Ta3HfC4 [P4/mmm]
functional: PBEsol
volume of the conventional unit cell: 89.71 Å³
number of atoms in the cell: 8

hcp technetium
functional: r2SCAN+rVV10
volume of the conventional unit cell: 28.24 Å³
number of atoms in the cell: 2
volume per atom: 14.12 Å³

Mg6N3I2Br [P-3m1]
functional: r²SCAN
volume of the conventional unit cell: 201.2 Å³
number of formula units Z: 1
volume per atom: 16.77 Å³

Rb3Ta3W13S32 [P-6]
functional: r2SCAN+rVV10
volume of the conventional unit cell: 1214 Å³
number of atoms in the cell: 51

FeB2 [P6/mmm]
functional: BLYP
remark: doubtful: it relaxed to a cell whose proportions differ from the given one's by over 8%
volume of the conventional unit cell: 23.11 Å³
number of formula units Z: 1

Pr8CoV3O16(AsO4)4 [I-4]
functional: r²SCAN
volume of the conventional unit cell (96 atoms): 1248 Å³
volume per atom: 13.00 Å³

In2NAs [R3m]
functional: LDA
volume of the conventional unit cell (hexagonal axes): 250.5 Å³
number of formula units Z: 3
volume per atom: 20.88 Å³

WMoN2 [P3m1]
functional: PBE
volume of the conventional unit cell: 162.9 Å³
number of formula units Z: 4

U2O3Cl4 [C2/m]
functional: r2SCAN+rVV10
volume of the conventional unit cell (18 atoms): 346.1 Å³

BaMg2Bi2 [I4/mmm]
functional: HSE06
volume of the conventional unit cell: 324.4 Å³
number of formula units Z: 2

ScCuS2 [P3m1]
functional: LDA
volume of the conventional unit cell (4 atoms): 67.97 Å³

CsTaTe3 [P6_3mc]
functional: HSEsol
volume of the conventional unit cell (10 atoms): 354.0 Å³
volume per atom: 35.40 Å³